r2SCAN predicts that Tm2Au2Sn [P42/mnm, tetragonal] has a superconducting temperature at other mu star without 4f moments (0.10) of 0.38 K and a superconducting temperature at other mu star without 4f moments (0.16) of 0.00 K.